First-principles data

[r²SCAN+U] trigonal potassium lithium manganese chloride (K3LiMn2Cl9) (P-3m1): manganese site moment = 4.18 Bohr magnetons
[r²SCAN+rVV10] cubic barium strontium telluride (BaSr3Te4) (Pm-3m): mean Ba on-site force constant = 82 N/m, mean Sr on-site force constant = 55 N/m, mean Te on-site force constant = 63 N/m
[r²SCAN+rVV10 shifted to the HSE06 gap] C19H15N2P (P-1): lowest photon energy with direct absorption coefficient α_dir ≥ 1 μm⁻¹ = 3.77 eV, theoretical blueshift of the absorption onset from the bandgap = 0.07 eV, lowest photon energy with direct absorption coefficient α_dir ≥ 10 μm⁻¹ = 3.97 eV, coefficient of direct absorption for 589 nm light = 0.00 per μm, ideal solar conversion efficiency of a 0.5 micron thick PV cell without phonon-assisted absorption = 0.4 %
[r²SCAN+rVV10 shifted to the HSE06 gap] trigonal Ba6N3H2Cl (P-3m1): long-wavelength refractive index = 2.32, high-frequency dielectric constant = 5.37, refractive index n (λ = 589 nm) = 2.60, long-wavelength birefringence = 0.006, double refraction for 589 nm light = 0.013, lowest photon energy with direct absorption coefficient α_dir ≥ 1 μm⁻¹ = 2.28 eV
[r²SCAN] orthorhombic scandium zirconium sulfide (Sc2ZrS4) (Cmmm): density of states N(E) averaged over approximately EF ± 0.2 eV = 0.457 states/eV per atom
[r²SCAN] hexagonal Tm-Hg compound TmHg3 (P63/mmc): real part of the relative permittivity at 633 nm = -17, dielectric loss factor ε″ at 633 nm wavelength = 14
[GGA-PBEsol] monoclinic hafnium niobium carbide (HfNb3C4) (C2/m): smallest principal value of the phonon-limited resistivity tensor at 300 K = 21.03 μΩ cm, maximum-to-minimum directional resistivity ratio = 1.07, Ziman resistivity ρe-ph at T = 77 K = 2.12 μΩ cm, temperature coefficient of resistivity (TCR) due to electron-phonon scattering at 300 K = 0.439 % per K, τ_Drude(300 K) = 6.6 fs, PBEsol plasma energy = 5.82 eV
[GGA-PBEsol] tetragonal niobium titanium germanide (NbTiGe) (I4/mmm), in the unit cell of HfTiGe: lowest zone-center optical phonon frequency (negative if imaginary) = 90.89 cm⁻¹
[r²SCAN] tetragonal Pd-Pt-Cu-Sn compound PdPtCuSn (I-4m2): heat of formation = -0.4 eV atom⁻¹
[r²SCAN] cubic La-Au-Zn compound LaAu4Zn (F-43m): density of states N(E) averaged over approximately EF ± 0.2 eV = 0.547 states/eV per atom, ħω_p (directional average) = 4.022 eV, ρ0λ averaged over transport directions = 14.36 10⁻¹⁶ Ω m²
[r²SCAN] SrAg3GaSe4 (Pnna): average volume per atom = 24 A^3/atom
[r²SCAN+rVV10] trigonal La2TeS2 (P-3m1): convex hull distance ΔE_hull = 0.0 meV/atom, E_coh = 5.77 eV atom⁻¹, crystallographic density Dx = 5.18 g/cm3, formation enthalpy with spin-orbit coupling = -2.342 eV atom⁻¹
[r²SCAN] orthorhombic cerium plutonium nitride (Ce2PuN3) (Immm): magnetic moment per atom = 0.0 μ_B/atom
[LDA] tetragonal MgCdSi2P4 (I-4) (remark: doubtful: it includes the strain energy of another functional's geometry): mixing enthalpy with respect to I-42d CdSiP2 and I-42d MgSiP2 = -2.386 meV/atom
[r²SCAN] rhombohedral Ca-Zn compound CaZn3 (R-3m): average volume per atom = 18 A^3/atom
[SOGGA] HfNbCPb (P-3m1): average volume per atom = 17 A^3/atom